First-principles data

At the HSE06 level, amorphous Mg57Si43 oxide (remark: a learned potential made the glass) shows a theoretical E_g (with band tails) of 5.367 eV.
According to HSE06, amorphous silicon tantalum yttrium oxide (Ta/(Si+Ta+Y) = 0.43, Y/(Si+Ta+Y) = 0.12) (remark: a learned potential made the glass) has a theoretical E_g (with band tails) of 5.076 eV.